Computed values

ZrIrIn [P-62m]; r²SCAN; avg. Bader charge (Zr) 1.65 e; avg. Bader charge (Ir) -1.80 e; avg. Bader charge (In) 0.15 e
Pd₂AgZn₂ [P4/mbm]; r²SCAN; avg. Bader charge (Pd) -0.45 e; avg. Bader charge (Ag) 0.07 e; avg. Bader charge (Zn) 0.42 e
V₂Pd₄Au₃ [C2/m]; r²SCAN; avg. Bader charge (V) 1.16 e; avg. Bader charge (Pd) -0.29 e; avg. Bader charge (Au) -0.39 e
La₂W₂C₃ [C2/m]; r²SCAN; avg. Bader charge (La) 1.45 e; avg. Bader charge (W) 1.07 e; avg. Bader charge (C) -1.68 e
BaPdZnSi₂ [I-4m2]; r²SCAN; avg. Bader charge (Ba) 1.21 e; avg. Bader charge (Pd) -0.68 e; avg. Bader charge (Zn) 0.16 e; avg. Bader charge (Si) -0.34 e
La₆Ge₂SiTe₃ [C2/m]; r2SCAN+rVV10; avg. Bader charge (La) 1.58 e; avg. Bader charge (Ge) -1.85 e; avg. Bader charge (Si) -1.87 e; avg. Bader charge (Te) -1.30 e
Pu2RhCu3 [R-3m]; r²SCAN; avg. Bader charge (Pu) 1.00 e; avg. Bader charge (Rh) -0.93 e; avg. Bader charge (Cu) -0.36 e
Nb₂As [Pnma]; r²SCAN; avg. Bader charge (Nb) 0.72 e; avg. Bader charge (As) -1.43 e
EuPdPb₂ [Cmcm]; r²SCAN; avg. Bader charge (Eu) 1.28 e; avg. Bader charge (Pd) -0.76 e; avg. Bader charge (Pb) -0.26 e
Na₂AgCdCl₅ [Cmc2₁]; r2SCAN+rVV10; avg. Bader charge (Na) 0.89 e; avg. Bader charge (Ag) 0.59 e; avg. Bader charge (Cd) 1.21 e; avg. Bader charge (Cl) -0.72 e
MnFe2 [Cmcm]; r²SCAN; avg. Bader charge (Mn) 0.23 e; avg. Bader charge (Fe) -0.12 e
Fe3Rh4Ga [P4/mmm]; r²SCAN; avg. Bader charge (Fe) 0.69 e; avg. Bader charge (Rh) -0.66 e; avg. Bader charge (Ga) 0.55 e
Na₂Cu₂(P₂O₇)F₂ [C2/c]; r2SCAN+U; avg. Bader charge (Na) 0.91 e; avg. Bader charge (Cu) 1.34 e; avg. Bader charge (P) 3.87 e; avg. Bader charge (O) -1.52 e; avg. Bader charge (F) -0.79 e
C₁₂H₈P₈ [P-1]; r2SCAN+rVV10; avg. Bader charge (C) -0.22 e; avg. Bader charge (H) 0.07 e; avg. Bader charge (P) 0.27 e
C₁₆H₁₂O₂S₉ [P-1]; r2SCAN+rVV10; avg. Bader charge (C) -0.03 e; avg. Bader charge (H) 0.09 e; avg. Bader charge (O) -1.19 e; avg. Bader charge (S) 0.21 e
C9H12N2O6 [P1]; r2SCAN+rVV10; avg. Bader charge (C) 0.72 e; avg. Bader charge (H) 0.28 e; avg. Bader charge (O) -1.19 e; avg. Bader charge (N) -1.34 e
NdMgSi₂ [I4₁/amd]; r²SCAN; avg. Bader charge (Nd) 1.43 e; avg. Bader charge (Mg) 1.39 e; avg. Bader charge (Si) -1.41 e
ZrCuIn₂ [P4/mmm]; r²SCAN; avg. Bader charge (Zr) 1.27 e; avg. Bader charge (Cu) -0.50 e; avg. Bader charge (In) -0.38 e
MgPd₈Zn₂ [C2/m]; r²SCAN; avg. Bader charge (Mg) 1.61 e; avg. Bader charge (Pd) -0.34 e; avg. Bader charge (Zn) 0.54 e
AgGa₁₁Sn [C2/m]; r²SCAN; avg. Bader charge (Ag) -0.32 e; avg. Bader charge (Ga) 0.02 e; avg. Bader charge (Sn) 0.09 e
ZrSi2 [Pnma]; r²SCAN; avg. Bader charge (Zr) 1.47 e; avg. Bader charge (Si) -0.73 e
KIO₃ [R3]; r²SCAN; avg. Bader charge (K) 0.88 e; avg. Bader charge (I) 2.67 e; avg. Bader charge (O) -1.18 e
CaCo₂(PO₄)₂ [C2/c]; r2SCAN+U; avg. Bader charge (Ca) 1.67 e; avg. Bader charge (Co) 1.46 e; avg. Bader charge (P) 3.88 e; avg. Bader charge (O) -1.54 e
ScZr₄Pd₅ [P4/mmm]; r²SCAN; avg. Bader charge (Sc) 1.59 e; avg. Bader charge (Zr) 1.49 e; avg. Bader charge (Pd) -1.51 e